{"formula": "Mg₃ZrHg₅", "sg": "I4mm", "xc": "r2SCAN+rVV10", "magnetic moment [μB per formula unit]": 0.00}
{"formula": "Co₃Be₂Si", "sg": "Fd3̄m", "xc": "r²SCAN", "remark": "the magnetic order is undecided", "magnetic moment [μB per formula unit]": 4.20}
{"formula": "Co3Rh5", "sg": "P63/mmc", "xc": "GGA-PBEsol", "remark": "the magnetic order is undecided", "magnetic moment [μB per formula unit]": 0.00}
{"formula": "BaZn(PO4)F", "sg": "Pna21", "xc": "r²SCAN", "magnetic moment [μB per formula unit]": 0.00}
{"formula": "tetragonal rutile vanadium(IV) oxide", "xc": "RPBE", "magnetic moment [μB per formula unit]": 1.00}
{"formula": "ScTi₂Ru₃", "sg": "P4/mmm", "xc": "r²SCAN", "magnetic moment [μB per formula unit]": 0.00}
{"formula": "Mg2MnBr6", "sg": "P-31m", "xc": "LAK", "remark": "other calculations of this phase find no net moment", "magnetic moment [μB per formula unit]": 5.00}
{"formula": "CrCoGe", "sg": "P6₃/mmc", "xc": "WC", "remark": "other calculations of this phase find no net moment", "magnetic moment [μB per formula unit]": 2.10}
{"formula": "cesium hexafluorovanadate(V) (CsVF₆)", "sg": "R3̄", "xc": "r2SCAN+rVV10", "magnetic moment [μB per formula unit]": 0.00}
{"formula": "Pr2Cu2Sn3", "sg": "Cmcm", "xc": "r2SCAN+rVV10", "remark": "4f moments left out", "magnetic moment [μB per formula unit]": 0.00}
{"formula": "Ag₁₅Hg₂Al₁₅O₃₂", "sg": "R3̄m", "xc": "HSE06", "magnetic moment [μB per formula unit]": 0.00}
{"formula": "La2Zn17", "sg": "R-3m", "xc": "r²SCAN", "magnetic moment [μB per formula unit]": 0.00}
{"formula": "PdAuRe₂N₄", "sg": "Pmma", "xc": "r²SCAN", "magnetic moment [μB per formula unit]": 0.00}
{"formula": "α-manganese monoarsenide", "sg": "P6₃/mmc", "xc": "AM05", "remark": "in its own antiferromagnetic order", "magnetic moment [μB per formula unit]": 0.00}
{"formula": "cesium tetrathiotungstate (Cs₂WS₄)", "sg": "Pm", "xc": "r2SCAN+rVV10", "magnetic moment [μB per formula unit]": 0.00}
{"formula": "GeTe₃", "sg": "P2₁/c", "xc": "HSEsol", "magnetic moment [μB per formula unit]": 0.00}
{"formula": "MoSeO₄", "sg": "P2/m", "xc": "GGA-PBE", "magnetic moment [μB per formula unit]": 0.00}
{"formula": "Rb₃NaEr₂(IO₃)F₉", "sg": "R3m", "xc": "r²SCAN", "remark": "4f moments left out", "magnetic moment [μB per formula unit]": 0.00}
{"formula": "CsTa₃O₆", "sg": "P6₃/mcm", "xc": "r²SCAN", "magnetic moment [μB per formula unit]": 0.00}
{"formula": "ScGe", "sg": "Cmcm", "xc": "r²SCAN", "magnetic moment [μB per formula unit]": 0.00}
{"formula": "PbFCl-type lanthanum fluoride sulfide", "xc": "r²SCAN", "magnetic moment [μB per formula unit]": 0.00}
{"formula": "monoclinic CuMnO₂", "xc": "r²SCAN", "remark": "in its own antiferromagnetic order", "magnetic moment [μB per formula unit]": 0.00}
{"formula": "Cr₄TiCN₄", "sg": "P3m1", "xc": "GGA-PBE", "remark": "another spin order may be lower", "magnetic moment [μB per formula unit]": 1.10}
{"formula": "Hf₄C₃", "sg": "Cmmm", "xc": "r²SCAN", "magnetic moment [μB per formula unit]": 0.00}